Within r2SCAN, NiAsP in P2_13, #198 is found to have a reflectance (λ = 450 nm) of 60 %, a reflectance (λ = 550 nm) of 61 %, a reflectance (λ = 633 nm) of 57 % and a reflectance (λ = 650 nm) of 57 %. Y2In in P6_3/mmc, #194 was studied in r2SCAN, where its reflectance (λ = 450 nm) equals 42 %, its reflectance (λ = 550 nm) equals 44 %, its reflectance (λ = 633 nm) equals 48 % and its reflectance (λ = 650 nm) equals 49 %. Within r2SCAN, EuAl2 in Fd-3m, #227 is found to have a reflectance (λ = 450 nm) of 58 %, a reflectance (λ = 550 nm) of 55 %, a reflectance (λ = 633 nm) of 56 % and a reflectance (λ = 650 nm) of 57 %. La2Pd4InSb3 in P-4m2, #115 was studied in r2SCAN, where its reflectance (λ = 450 nm) equals 41 %, its reflectance (λ = 550 nm) equals 48 %, its reflectance (λ = 633 nm) equals 47 % and its reflectance (λ = 650 nm) equals 47 %. Ti6PtTe2 in P-62m, #189 was studied in r2SCAN, where its reflectance (λ = 450 nm) equals 51 %, its reflectance (λ = 550 nm) equals 54 %, its reflectance (λ = 633 nm) equals 59 % and its reflectance (λ = 650 nm) equals 60 %. Pd2RhTe4 in C2/m, #12 was studied in r2SCAN, where its reflectance (λ = 450 nm) equals 55 %, its reflectance (λ = 550 nm) equals 59 %, its reflectance (λ = 633 nm) equals 60 % and its reflectance (λ = 650 nm) equals 61 %. LaCoPN in P4/nmm, #129 was studied in r2SCAN, where its reflectance (λ = 450 nm) equals 35 %, its reflectance (λ = 550 nm) equals 32 %, its reflectance (λ = 633 nm) equals 26 % and its reflectance (λ = 650 nm) equals 25 %. Cu4Ag in Pmmn was studied in r2SCAN, where its reflectance (λ = 450 nm) equals 60 %, its reflectance (λ = 550 nm) equals 68 %, its reflectance (λ = 633 nm) equals 75 % and its reflectance (λ = 650 nm) equals 78 %. MgRhAg in P3m1, #156 was studied in r2SCAN, where its reflectance (λ = 450 nm) equals 52 %, its reflectance (λ = 550 nm) equals 56 %, its reflectance (λ = 633 nm) equals 56 % and its reflectance (λ = 650 nm) equals 56 %. Within r2SCAN, FeRuAl2 in P4/mmm, #123 is found to have a reflectance (λ = 450 nm) of 48 %, a reflectance (λ = 550 nm) of 56 %, a reflectance (λ = 633 nm) of 61 % and a reflectance (λ = 650 nm) of 61 %. Mg3TaRh4 in R-3m, #166 was studied in r2SCAN, where its reflectance (λ = 450 nm) equals 51 %, its reflectance (λ = 550 nm) equals 49 %, its reflectance (λ = 633 nm) equals 55 % and its reflectance (λ = 650 nm) equals 56 %. Within r2SCAN, ErCoGa in Pnma, #62 is found to have a reflectance (λ = 450 nm) of 47 %, a reflectance (λ = 550 nm) of 50 %, a reflectance (λ = 633 nm) of 49 % and a reflectance (λ = 650 nm) of 49 %.